DFT results

r2SCAN gives Ti<sub>2</sub>Mn in Fd-3m a total spin moment per formula unit of 0.49 μB.
HSE06 predicts that CuFeO(AsO<sub>4</sub>) in C2/c has a magnetic moment per formula unit of 0.00 μB.
r2SCAN gives La<sub>2</sub>MnO<sub>4</sub> in I4/mmm a net moment of 0.00 μB per formula unit.
r2SCAN gives FeNiB in C2 (remark: the magnetic order is undecided) a magnetic moment per formula unit of 2.5 μB.
r2SCAN gives Co<sub>4</sub>Pt<sub>5</sub>Ni in P4/mmm a magnetic moment per formula unit of 11.11 μB.
AM05 predicts that FeCoB<sub>2</sub> in Pmn2<sub>1</sub> has a total spin moment per formula unit of 1.13 μB.
HSEsol predicts that CdCu2ZnO4 in P-42m (remark: another spin order may be lower) has a total magnetic moment per formula unit of 2.0 μB.
r2SCAN predicts that CoGaF6 in R-3 (remark: another spin order may be lower) has a magnetic moment per formula unit of 4.0 μB.